Ca3MgTe4 [P-3m1] | r2SCAN+rVV10 | unit cell volume: 244.9 Å³ | number of formula units Z: 1 | volume per atom: 30.61 Å³
Ti3Mg2O8 [P63mc] | r²SCAN | volume of the conventional unit cell: 282.4 Å³ | number of formula units Z: 2
MoWP2As2 [Cm] | PET-OMAD-S (machine-learned potential) | conventional cell volume: 187.4 Å³ | number of formula units Z: 2
Ni3Cu [Pm-3m] | r²SCAN | unit cell volume: 42.76 Å³ | number of atoms in the cell: 4 | volume per atom: 10.69 Å³
InGaS3 [P63/mmc] | PET-MAD-S 1.6 (machine-learned potential) | unit cell volume (Z = 2): 211.7 Å³ | volume per atom: 21.17 Å³
NiFe2MnB2 [Cmm2] | PBEsol | conventional cell volume: 206.1 Å³ | number of formula units Z: 4
AlScCO [P63mc] | r²SCAN | unit cell volume (8 atoms): 92.80 Å³
AlLaSeS [Pm] | mBEEF | cell volume V (Z = 2): 188.2 Å³
Al2Ga4La3Sr [Amm2] | r²SCAN | cell volume (20 atoms): 533.4 Å³
GaBiO3 [Cm] | r2SCAN+U | cell volume (20 atoms): 285.8 Å³
Y7As3Se6 [R-3] | r²SCAN | cell volume (hexagonal axes): 1316 Å³ | number of atoms in the cell: 48
CaGeAs2O8 [C2/m] | AM05 | unit cell volume: 302.4 Å³ | number of formula units Z: 2